Simulation summary

Q: What does r²SCAN give for LaMgPd (space group P-62m, hexagonal)?
A: The EPC constant λ is 0.57, the percentage of the electron-phonon coupling constant λ from the three lowest branches is 24 %, the superconducting transition temperature is 1.3 K, the T_c^aniso is 1.4 K, the McMillan superconducting critical temperature is 1.5 K and the Allen–Dynes T_c is 1.5 K.

Task: estimate the GGA-PBEsol result for NiFe₂ZnN (space group P4/mmm, tetragonal).
Answer: single-crystal elastic constant C13 121.5 GPa, single-crystal elastic constant C33 363.2 GPa, single-crystal elastic constant C44 84.06 GPa, largest atomic spin magnetic moment 1.698 Bohr magnetons, Poisson's ratio (Voigt–Reuss–Hill average) 0.288 and polycrystalline longitudinal sound velocity 6.379 km/s

Q: What does PET-OMat-S (machine-learned potential) give for TaNbWMo (space group F-43m, cubic)?
A: The volume per atom is 17.0 A^3/atom.

Task: estimate the rev-vdW-DF2 result for AuS₂Br (space group C222₁, orthorhombic).
Answer: lowest optical-branch frequency at the BZ center (negative for an imaginary mode) 34.08 cm⁻¹

Q: What does r2SCAN+U give for a disordered solid solution of Fe₀.₂₅In₀.₇₅PO₄ (space group Cmcm, orthorhombic)?
A: The average sphere-integrated spin moment magnitude per Fe atom is 4.00 Bohr magnetons.

Q: What does r²SCAN give for Mg₆Rh₂Ir (space group P-3m1, trigonal)?
A: The reflectivity at 450 nm is 46 %, the reflectivity at 550 nm is 56 %, the reflectivity at 633 nm is 61 % and the reflectivity at 650 nm is 61 %.

Task: estimate the r²SCAN result for Zr₄RhN₂ (space group Cmcm, orthorhombic).
Answer: Im ε_inter at ħω = 0.5 eV 70, Im ε_inter at ħω = 0.75 eV 54, Im ε_inter at ħω = 1 eV 37, Im ε_inter at ħω = 1.25 eV 28, Im ε_inter at ħω = 1.5 eV 23 and Im ε_inter at ħω = 2 eV 14

Q: What does r2SCAN+rVV10 with dielectric-dependent hybrid r2SCAN band edges give for an indium phosphide (110) [F-43m]/AlInAs₂(112) [P-4m2] [zincblende (110)] heterostructure, lattice match 2 (remark: not checked against measurements)?
A: The valence band offset E_v(film) − E_v(substrate) is -0.20 eV and the conduction band offset E_c(film) − E_c(substrate) is -0.25 eV.

Q: What does r²SCAN give for Zn₅S₂Te₃ (space group I-4m2, tetragonal)?
A: The lowest optical-branch frequency at the BZ center (negative for an imaginary mode) is 46.18 cm⁻¹, the mean phonon thermal conductivity κ_ph at a temperature of 300 K is 8.774 W/m-K, the lattice thermal conductivity perpendicular to the c axis at 300 K is 10.20 W/m-K and the average κ_L at 300 K (isotopically pure) is 9.023 W/m-K.

Q: What does r2SCAN+rVV10 give for a (311)-oriented surface of In₇AlP₈ (space group F-43m, cubic)?
A: The surface formation energy is 1.05 J/m2.

Q: What does r2SCAN+rVV10 give for Na₄Y₃InSe₈ (space group R-3m, rhombohedral)?
A: The convex hull distance ΔE_hull is 18 meV atom⁻¹, the cohesive energy (E_coh) is 4.34 eV atom⁻¹ and the ρ is 4.62 g/cm3.

Task: estimate the HSE06+BSE result for CaSrBiAsO₆ (space group R3, rhombohedral).
Answer: binding energy of the first direct exciton 0.404 eV, spectral position of the lowest-energy bright exciton 3.486 eV and real part of the complex refractive index at 589 nm with excitonic effects 2.339

Task: estimate the r2SCAN with HSE06 band edges result for the point defect Ti(In) in ZnInGaO₄ (space group R3m, rhombohedral) (optimal growth conditions for forming the defect) (remark: further charges may be stable).
Answer: defect formation enthalpy with the Fermi energy at midgap -0.71 eV

Task: estimate the GGA-PBEsol result for ScIrCoGe (space group F-43m, cubic) (at 5 GPa).
Answer: calculated band-gap energy 0.00 eV

Task: estimate the GGA-PBEsol result for Hf₄RuCo (space group I422, tetragonal).
Answer: volume per atom 18.3 A^3/atom

Task: estimate the GW (G0W0@HSE06) result for CuInSeS (space group Cc).
Answer: VBM quasiparticle weight Z 0.74 and quasi-particle pole strength at the conduction band bottom 0.80

Task: estimate the r2SCAN+rVV10 result for BaLa2Se4 (space group I-42d) (remark: without LO-TO splitting).
Answer: highest-frequency Γ mode without LO–TO splitting 174 cm⁻¹

Q: What does r²SCAN give for Y2Pd4InSn (space group P-3m1)?
A: The Im ε_inter at ħω = 3 eV is 9.3 and the Im ε_inter at ħω = 5 eV is 8.4.

Task: estimate the rev-vdW-DF2 result for PtNO₂F₆ (space group Cmmm, orthorhombic) (at 2 GPa).
Answer: volume per atom 12.1 A^3/atom

Q: What does r²SCAN give for ZrPt₉Ga₂ (space group P4/mmm, tetragonal)?
A: The σ_abs/V for a small spherical nanoparticle in water at λ = 400–700 nm is 8.5 μm²/μm³ and the σ_abs/V for a small spherical nanoparticle in water at λ = 700–1350 nm is 3.2 μm²/μm³.

Q: What does r²SCAN give for K2Ag2TeO6 (space group C2/m)?
A: The calculated band-gap energy is 0.72 eV.

Q: What does r²SCAN give for Mg3Ni2PtIn3 (space group P-62m)?
A: The electric field gradient V_zz at Mg is -1.40 ×10²¹ V/m², the η of the EFG at Mg is 0.31, the size of the Mg NMR quadrupolar coupling C_Q is 6.72 MHz, the highest nuclear quadrupole resonance frequency of magnesium is 1.98 MHz, the electric field gradient V_zz at Ni is 1.61 ×10²¹ V/m² and the η of the EFG at Ni is 0.00.

Q: What does r2SCAN+rVV10 give for InGaO₃(11-20) [P6₃/mmc] with a PtCoO₂(01-12) [R-3m] overlayer (remark: this method failed a lab check: work of separation)?
A: The separation work is 1.35 J/m2.

Task: estimate the r²SCAN result for LiY₂MnS₅ (space group Cmc2₁, orthorhombic).
Answer: volume per atom 19.4 A^3/atom